Q: What does DFT-r2SCAN give for La3ZnIn2 (P4/mmm)?
A: The mean Bader basin volume (La) is 26.1 Å³, the mean Bader basin volume (Zn) is 27.2 Å³ and the mean Bader basin volume (In) is 35.6 Å³.

Q: What does DFT-r2SCAN give for Sc6AuIn3 (P21/m)?
A: The mean Bader basin volume (Sc) is 13.8 Å³, the mean Bader basin volume (Au) is 36.4 Å³ and the mean Bader basin volume (In) is 34.6 Å³.